We ran r2SCAN on HoAl3 in R-3m and found that its unit cell volume (hexagonal axes, 60 atoms) is 1131 Å³.
When Al18Co8FeMn9 in C2/m is calculated with PBEsol, the unit cell volume (Z = 2) is 854.6 Å³ and the volume per atom is 11.87 Å³.
When Ga2PdY3 in P4/mmm is calculated with HSE06, the unit cell volume (6 atoms) is 134.7 Å³.
When GeTcS3 in P2_1/c is calculated with vdW-DF-cx, the unit cell volume (Z = 8) is 740.4 Å³ and the volume per atom is 18.51 Å³.
When Pb2Nb2O15Se4 in C2/c is calculated with vdW-DF3-opt2, the unit cell volume (Z = 4) is 1434 Å³.
We ran PBEsol on Al3As2Sb in P3m1 and found that its unit cell volume is 149.8 Å³ and its number of atoms in the cell is 6.
When ZnSr4 in Pm-3m is calculated with r2SCAN, the unit cell volume (Z = 1) is 250.7 Å³.
We ran HSE06 on K3Se2 in P-6 and found that its unit cell volume (10 atoms) is 342.2 Å³.
When Sn3Ag3Cu4 in P3m1 is calculated with PBEsol, the unit cell volume is 182.8 Å³ and the number of formula units Z is 1.
We ran PET-MAD-S 1.6 (machine-learned potential) on AuCs2Br in Fm-3m and found that its unit cell volume is 640.0 Å³ and its number of formula units Z is 4.
We ran rev-vdW-DF2 on Al4C2Ge in R3m and found that its unit cell volume (hexagonal axes) is 307.1 Å³, its number of formula units Z is 3 and its volume per atom is 14.62 Å³.
When VHfN2 in P-6 is calculated with PBEsol, the unit cell volume (Z = 3) is 128.5 Å³.